DFT results

With DFT (r2SCAN), we obtain for berlinite (aluminum phosphate) a frequency of the strongest IR mode of 1098 cm-1, an integrated molar absorption coefficient of the strongest IR band of 1569 km/mol, a total infrared intensity of 4490 km/mol and a highest polar LO phonon frequency of 1245 cm-1.
With DFT (r2SCAN), we obtain for Rb2SeO4 (Pnma) a frequency of the strongest IR mode of 857 cm-1, an integrated molar absorption coefficient of the strongest IR band of 447 km/mol, a total infrared intensity of 1983 km/mol and a highest polar LO phonon frequency of 909 cm-1.
With r²SCAN+U and HSE06, we obtain for BiFeF₆ (No. 148) a frequency of the strongest IR mode of 393 cm-1, an integrated molar absorption coefficient of the strongest IR band of 1465 km/mol, a total infrared intensity of 3877 km/mol and a highest polar LO phonon frequency of 588 cm-1.
With r²SCAN+U and PBEsol+U, we obtain for quadruple perovskite TbCu₃Fe₄O₁₂ a frequency of the strongest IR mode of 497 cm-1, an integrated molar absorption coefficient of the strongest IR band of 11640 km/mol, a total infrared intensity of 19369 km/mol and a highest polar LO phonon frequency of 610 cm-1.
Calculations on CsK₂Ho(PO₄)₂ (No. 164) with DFT (r2SCAN) yield a frequency of the strongest IR mode of 972 cm-1, an integrated molar absorption coefficient of the strongest IR band of 5121 km/mol, a total infrared intensity of 9369 km/mol and a highest polar LO phonon frequency of 1170 cm-1.
With r²SCAN and HSE06, we obtain for Gd₃GaO₆ (No. 36) a frequency of the strongest IR mode of 305 cm-1, an integrated molar absorption coefficient of the strongest IR band of 1490 km/mol, a total infrared intensity of 7522 km/mol and a highest polar LO phonon frequency of 679 cm-1.
With r²SCAN+rVV10 and r²SCAN, we obtain for Al₄Sb₃As (No. 215) a frequency of the strongest IR mode of 326 cm-1, an integrated molar absorption coefficient of the strongest IR band of 2076 km/mol, a total infrared intensity of 2085 km/mol and a highest polar LO phonon frequency of 350 cm-1.
Calculations on Ba₃Nb₂VO₉ (No. 164) with r²SCAN+U and HSE06 yield a frequency of the strongest IR mode of 252 cm-1, an integrated molar absorption coefficient of the strongest IR band of 5605 km/mol, a total infrared intensity of 19195 km/mol and a highest polar LO phonon frequency of 755 cm-1.
Calculations on glaserite-type K₃NaMo₂O₈ (No. 164) with DFT (r2SCAN) yield a frequency of the strongest IR mode of 842 cm-1, an integrated molar absorption coefficient of the strongest IR band of 2599 km/mol, a total infrared intensity of 5346 km/mol and a highest polar LO phonon frequency of 955 cm-1.
Calculations on defect chalcopyrite HgAl₂Te₄ with r²SCAN+rVV10 and r²SCAN yield a frequency of the strongest IR mode of 319 cm-1, an integrated molar absorption coefficient of the strongest IR band of 552 km/mol, a total infrared intensity of 1786 km/mol and a highest polar LO phonon frequency of 338 cm-1.
Calculations on Hg₂CdZnS₄ (No. 121) with DFT (r2SCAN) yield a frequency of the strongest IR mode of 206 cm-1, an integrated molar absorption coefficient of the strongest IR band of 1575 km/mol, a total infrared intensity of 2733 km/mol and a highest polar LO phonon frequency of 302 cm-1.
With r²SCAN+rVV10 and r²SCAN, we obtain for TlErS₂ (No. 166) a frequency of the strongest IR mode of 180 cm-1, an integrated molar absorption coefficient of the strongest IR band of 1235 km/mol, a total infrared intensity of 1913 km/mol and a highest polar LO phonon frequency of 294 cm-1.
Calculations on Ba2NbVO6 (I4/mmm) with r²SCAN+U and HSE06 yield a frequency of the strongest IR mode of 216 cm-1, an integrated molar absorption coefficient of the strongest IR band of 6542 km/mol, a total infrared intensity of 14840 km/mol and a highest polar LO phonon frequency of 713 cm-1.
With r²SCAN+U and HSE06, we obtain for La₃WO₇ (No. 11) a frequency of the strongest IR mode of 238 cm-1, an integrated molar absorption coefficient of the strongest IR band of 1775 km/mol, a total infrared intensity of 12775 km/mol and a highest polar LO phonon frequency of 695 cm-1.
With DFT (r2SCAN), we obtain for CaCuScTe₂Se (No. 63) a frequency of the strongest IR mode of 153 cm-1, an integrated molar absorption coefficient of the strongest IR band of 498 km/mol, a total infrared intensity of 2375 km/mol and a highest polar LO phonon frequency of 254 cm-1.
Calculations on TaNiGa (No. 216) with DFT (r2SCAN) yield a frequency of the strongest IR mode of 274 cm-1, an integrated molar absorption coefficient of the strongest IR band of 1148 km/mol, a total infrared intensity of 1246 km/mol and a highest polar LO phonon frequency of 305 cm-1.
With DFT (r2SCAN), we obtain for KAgCO₃ (potassium silver carbonate) (No. 54) a frequency of the strongest IR mode of 1474 cm-1, an integrated molar absorption coefficient of the strongest IR band of 1383 km/mol, a total infrared intensity of 3235 km/mol and a highest polar LO phonon frequency of 1559 cm-1.
With r²SCAN+U and HSE06, we obtain for BiNiCrO₅ (No. 2) a frequency of the strongest IR mode of 750 cm-1, an integrated molar absorption coefficient of the strongest IR band of 1136 km/mol, a total infrared intensity of 7743 km/mol and a highest polar LO phonon frequency of 906 cm-1.
With r²SCAN+rVV10 and r²SCAN, we obtain for CsBr₃ (cesium tribromide) (No. 62) a frequency of the strongest IR mode of 210 cm-1, an integrated molar absorption coefficient of the strongest IR band of 90.1 km/mol, a total infrared intensity of 314 km/mol and a highest polar LO phonon frequency of 230 cm-1.
With r²SCAN+rVV10 and PBEsol+U, we obtain for Y2MnTe4 (Fd-3m) a frequency of the strongest IR mode of 135 cm-1, an integrated molar absorption coefficient of the strongest IR band of 1022 km/mol, a total infrared intensity of 1839 km/mol and a highest polar LO phonon frequency of 205 cm-1.
With r²SCAN+U+rVV10 and HSE06, we obtain for CsNiCl₃ (cesium nickel chloride) (No. 194) a frequency of the strongest IR mode of 197 cm-1, an integrated molar absorption coefficient of the strongest IR band of 219 km/mol, a total infrared intensity of 510 km/mol and a highest polar LO phonon frequency of 281 cm-1.
Calculations on tetragonal yttrium oxyfluoride with DFT (r2SCAN) yield a frequency of the strongest IR mode of 359 cm-1, an integrated molar absorption coefficient of the strongest IR band of 1138 km/mol, a total infrared intensity of 1753 km/mol and a highest polar LO phonon frequency of 607 cm-1.
Calculations on MnPS₃ (manganese phosphorus trisulfide) (No. 148) with PBEsol+U yield a frequency of the strongest IR mode of 557 cm-1, an integrated molar absorption coefficient of the strongest IR band of 951 km/mol, a total infrared intensity of 1561 km/mol and a highest polar LO phonon frequency of 588 cm-1.
Calculations on Mn2GeS4 (Pnma) with r²SCAN and HSE06 yield a frequency of the strongest IR mode of 263 cm-1, an integrated molar absorption coefficient of the strongest IR band of 375 km/mol, a total infrared intensity of 2571 km/mol and a highest polar LO phonon frequency of 438 cm-1.